Simulation summary

## cubic HgPb3Se4 (#215)
GAM results
volume of the unit cell: 323.9 Å³
number of atoms in the cell: 8
volume per atom: 40.48 Å³

## trigonal VSiGe (#151)
PET-OMat-S (machine-learned potential) results
volume of the unit cell: 123.9 Å³
number of formula units Z: 3

## rock-salt hafnium(III) nitride
MS-PBEl results
volume of the unit cell: 91.90 Å³
number of formula units Z: 4
volume per atom: 11.49 Å³

## hexagonal Be2TiN2 (#194)
DFT-r2SCAN results
volume of the unit cell: 75.50 Å³
number of atoms in the cell: 10